First-principles data

TaNbCN (P3m1, No. 156) by PBE => volume of the unit cell (Z = 1) 43.50 Å³
HgZnTe$_2$ (P6$_3$mc, No. 186) by Stillinger-Weber (force field) => volume of the unit cell (8 atoms) 247.1 Å³